Calculated properties

Calculations on BaMgRu<sub>2</sub>Ge<sub>2</sub> (space group #99) with DFT (r2SCAN) yield a field gradient Vzz (Ba) of -7.81 ×10²¹ V/m², a field gradient's asymmetry (Ba) of 0.00, a quadrupole coupling size (Ba) of 44.6 MHz, a highest NQR line (Ba) of 22.3 MHz, a field gradient Vzz (Mg) of 0.19 ×10²¹ V/m² and a field gradient's asymmetry (Mg) of 0.00.
With DFT (r2SCAN), we obtain for YAu4Si2 (space group Cmmm) a field gradient Vzz (Y) of -2.65 ×10²¹ V/m² and a field gradient's asymmetry (Y) of 0.09.
Calculations on RbZnP<sub>3</sub>O<sub>9</sub> (space group #155) with DFT (r2SCAN) yield a field gradient Vzz (Rb) of -8.02 ×10²¹ V/m², a field gradient's asymmetry (Rb) of 0.00, a quadrupole coupling size (Rb) of 25.9 MHz, a highest NQR line (Rb) of 12.9 MHz, a field gradient Vzz (Zn) of 0.64 ×10²¹ V/m² and a field gradient's asymmetry (Zn) of 0.00.
Calculations on K<sub>2</sub>CaPbSb<sub>2</sub> (space group #72) with r²SCAN+rVV10 yield a field gradient Vzz (K) of -0.46 ×10²¹ V/m², a field gradient's asymmetry (K) of 0.36, a quadrupole coupling size (K) of 0.665 MHz, a highest NQR line (K) of 0.340 MHz, a field gradient Vzz (Ca) of -0.97 ×10²¹ V/m² and a field gradient's asymmetry (Ca) of 0.05.
Calculations on Pd<sub>14</sub>PtTe (space group #38) with DFT (r2SCAN) yield a field gradient Vzz (Te) of 8.36 ×10²¹ V/m² and a field gradient's asymmetry (Te) of 0.66.
With DFT (r2SCAN), we obtain for LaYMg<sub>2</sub> (space group #123) a field gradient Vzz (La) of -5.55 ×10²¹ V/m², a field gradient's asymmetry (La) of 0.00, a quadrupole coupling size (La) of 27.6 MHz, a highest NQR line (La) of 5.92 MHz, a field gradient Vzz (Y) of 1.50 ×10²¹ V/m² and a field gradient's asymmetry (Y) of 0.00.
With DFT (r2SCAN), we obtain for La<sub>2</sub>Y<sub>3</sub>Co<sub>2</sub> (space group #12) a field gradient Vzz (La) of 11.5 ×10²¹ V/m², a field gradient's asymmetry (La) of 0.10, a quadrupole coupling size (La) of 57.2 MHz, a highest NQR line (La) of 12.3 MHz, a field gradient Vzz (Co) of 8.72 ×10²¹ V/m² and a field gradient's asymmetry (Co) of 0.07.
With r²SCAN+rVV10, we obtain for C<sub>17</sub>H<sub>15</sub>ClO<sub>2</sub>S (space group #2) a field gradient Vzz (S) of -19.5 ×10²¹ V/m², a field gradient's asymmetry (S) of 0.16, a quadrupole coupling size (S) of 32.8 MHz, a highest NQR line (S) of 16.4 MHz, a field gradient Vzz (Cl) of 35.0 ×10²¹ V/m² and a field gradient's asymmetry (Cl) of 0.11.
With DFT (r2SCAN), we obtain for BaNi<sub>4</sub>As<sub>2</sub> (space group #166) a field gradient Vzz (Ba) of -11.5 ×10²¹ V/m², a field gradient's asymmetry (Ba) of 0.00, a quadrupole coupling size (Ba) of 65.4 MHz, a highest NQR line (Ba) of 32.7 MHz, a field gradient Vzz (As) of -7.07 ×10²¹ V/m² and a field gradient's asymmetry (As) of 0.00.
Calculations on LiAc<sub>2</sub>SbO<sub>6</sub> (space group #12) with DFT (r2SCAN) yield a field gradient Vzz (Li) of 0.024 ×10²¹ V/m², a field gradient's asymmetry (Li) of 0.59, a quadrupole coupling size (Li) of 0.023 MHz, a highest NQR line (Li) of 0.012 MHz, a field gradient Vzz (Ac) of -17.0 ×10²¹ V/m² and a field gradient's asymmetry (Ac) of 0.83.
With DFT (r2SCAN), we obtain for LaCuZnP<sub>2</sub> (space group #156) a field gradient Vzz (La) of -0.32 ×10²¹ V/m², a field gradient's asymmetry (La) of 0.00, a quadrupole coupling size (La) of 1.60 MHz, a highest NQR line (La) of 0.343 MHz, a field gradient Vzz (Cu) of 2.38 ×10²¹ V/m² and a field gradient's asymmetry (Cu) of 0.00.
With r²SCAN+U, we obtain for AgCdPuO5 (space group C2/c) a field gradient Vzz (Ag) of -12.0 ×10²¹ V/m², a field gradient's asymmetry (Ag) of 0.65, a field gradient Vzz (Cd) of -15.8 ×10²¹ V/m² and a field gradient's asymmetry (Cd) of 0.28.